Crystal  Symmetry  System  Theory  Result
SrPdPb  Pnma  (010) surface  r2SCAN  specific surface energy 0.74 J m-2
EuMgIn3  I-4m2  -  PBE  modulus of rigidity 22 GPa; Young modulus 54 GPa
LiNbO3-type MgSiO3  -  -  r2SCAN  net magnetic moment μ 0.00 μ_B/atom
Heusler TiRu2Al  Fm-3m  -  PBEsol  average electron speed at the Fermi level 3.391 10⁵ m/s; Voigt–Reuss–Hill shear modulus 100.7 GPa; Young's modulus (Voigt–Reuss–Hill average) 263.5 GPa; C11 360.2 GPa; C12 163.2 GPa; C44 102.3 GPa